DFT results

crystal, symmetry, functional, result
silver(I) nitrate (AgNO3), "R3m, no. 160", PET-MAD-S 1.6+D3(BJ) (machine-learned potential), "unit cell volume (hexagonal axes, 15 atoms) 178.4 Å³"
SmPd2Ga2, "I4/mmm, no. 139", DFT-r2SCAN, cell volume V 186.1 Å³; number of formula units Z 2
MgHgZnS3, "Imm2, no. 44", PET-OMat-S+D3(BJ) (machine-learned potential), volume of the unit cell (12 atoms) 268.9 Å³
Mg2NiCu, "Fm-3m, no. 225", PET-OMat-S (machine-learned potential), conventional cell volume 235.5 Å³; number of atoms in the cell 16
tantalum arsenide (TaAs), "I41md, no. 109", r2SCAN+D3(BJ), conventional cell volume (Z = 4) 136.8 Å³; volume per atom 17.09 Å³
BaAlRhO4, "Pmmn, no. 59", DFT-r2SCAN, volume of the unit cell 374.9 Å³; number of atoms in the cell 28; volume per atom 13.39 Å³
MgTaCu2, P4/mmm, DFT-PBEsol, volume of the conventional unit cell (Z = 1) 58.69 Å³
cerium(III) vanadium(III) oxide (CeVO3), "P21/c, no. 14", r2SCAN+U, cell volume 240.4 Å³; number of formula units Z 4